Computed values

Crystal  Space group  Theory  Result
Hf₂Pt₄Zn₃  C2/m, monoclinic  DFT (r2SCAN)  ħω_p 4.08 eV; square root of the mean-square Fermi velocity 6.04 ×10⁵ m/s; figure of merit ρ0λ 19.0 ×10⁻¹⁶ Ω m²; minimum plasma frequency 2.81 eV; highest plasma frequency ωp in any direction 5.09 eV; ρ × λ (best axis) 12.5 ×10⁻¹⁶ Ω m²
AgAu2Sn2  Immm  DFT (r2SCAN)  ħω_p 7.49 eV; square root of the mean-square Fermi velocity 11.2 ×10⁵ m/s; figure of merit ρ0λ 10.3 ×10⁻¹⁶ Ω m²; minimum plasma frequency 5.89 eV; highest plasma frequency ωp in any direction 8.29 eV; ρ × λ (best axis) 8.75 ×10⁻¹⁶ Ω m²
Mn₂Pd₃Pt₃  Pmmm, orthorhombic  DFT (r2SCAN)  ħω_p 4.05 eV; square root of the mean-square Fermi velocity 3.23 ×10⁵ m/s; figure of merit ρ0λ 11.7 ×10⁻¹⁶ Ω m²; minimum plasma frequency 2.81 eV; highest plasma frequency ωp in any direction 4.56 eV; ρ × λ (best axis) 9.47 ×10⁻¹⁶ Ω m²
O₉ScSr₃Ta₂  P3̄m1, trigonal  DFT (r2SCAN)  ħω_p 3.03 eV; square root of the mean-square Fermi velocity 4.80 ×10⁵ m/s; figure of merit ρ0λ 25.9 ×10⁻¹⁶ Ω m²; minimum plasma frequency 2.94 eV; highest plasma frequency ωp in any direction 3.07 eV; ρ × λ (best axis) 25.6 ×10⁻¹⁶ Ω m²
Ag₂CuGeS₄  I4̄, tetragonal  DFT (r2SCAN)  ħω_p 2.26 eV; square root of the mean-square Fermi velocity 2.12 ×10⁵ m/s; figure of merit ρ0λ 23.5 ×10⁻¹⁶ Ω m²; minimum plasma frequency 2.11 eV; highest plasma frequency ωp in any direction 2.33 eV; ρ × λ (best axis) 21.2 ×10⁻¹⁶ Ω m²
In4As3S  I-42m  r²SCAN+rVV10  ħω_p 3.37 eV; square root of the mean-square Fermi velocity 7.05 ×10⁵ m/s; figure of merit ρ0λ 31.1 ×10⁻¹⁶ Ω m²; minimum plasma frequency 3.12 eV; highest plasma frequency ωp in any direction 3.49 eV; ρ × λ (best axis) 29.4 ×10⁻¹⁶ Ω m²
B₂IrRuSr  I4̄m2, tetragonal  DFT (r2SCAN)  ħω_p 3.70 eV; square root of the mean-square Fermi velocity 5.34 ×10⁵ m/s; figure of merit ρ0λ 19.5 ×10⁻¹⁶ Ω m²; minimum plasma frequency 1.99 eV; highest plasma frequency ωp in any direction 4.31 eV; ρ × λ (best axis) 14.5 ×10⁻¹⁶ Ω m²
RhS₂Se₃Y₆  C2/m, monoclinic  DFT (r2SCAN)  ħω_p 2.77 eV; square root of the mean-square Fermi velocity 4.12 ×10⁵ m/s; figure of merit ρ0λ 28.0 ×10⁻¹⁶ Ω m²; minimum plasma frequency 2.20 eV; highest plasma frequency ωp in any direction 3.38 eV; ρ × λ (best axis) 20.2 ×10⁻¹⁶ Ω m²
CaLa₂P₆Ru₆  Immm, orthorhombic  DFT (r2SCAN)  ħω_p 3.22 eV; square root of the mean-square Fermi velocity 4.02 ×10⁵ m/s; figure of merit ρ0λ 20.8 ×10⁻¹⁶ Ω m²; minimum plasma frequency 2.48 eV; highest plasma frequency ωp in any direction 3.64 eV; ρ × λ (best axis) 16.6 ×10⁻¹⁶ Ω m²
MoNb₄S₁₀  R3m, rhombohedral  r²SCAN+rVV10  ħω_p 1.51 eV; square root of the mean-square Fermi velocity 1.81 ×10⁵ m/s; figure of merit ρ0λ 50.5 ×10⁻¹⁶ Ω m²; minimum plasma frequency 0.34 eV; highest plasma frequency ωp in any direction 1.84 eV; ρ × λ (best axis) 34.2 ×10⁻¹⁶ Ω m²
LaMg₄Y₃  P4/mmm, tetragonal  DFT (r2SCAN)  ħω_p 2.52 eV; square root of the mean-square Fermi velocity 2.72 ×10⁵ m/s; figure of merit ρ0λ 23.4 ×10⁻¹⁶ Ω m²; minimum plasma frequency 2.51 eV; highest plasma frequency ωp in any direction 2.52 eV; ρ × λ (best axis) 22.9 ×10⁻¹⁶ Ω m²
As₄Bi₃Sb  Pm3̄m, cubic  r²SCAN+rVV10  ħω_p 2.58 eV; square root of the mean-square Fermi velocity 7.65 ×10⁵ m/s; figure of merit ρ0λ 63.4 ×10⁻¹⁶ Ω m²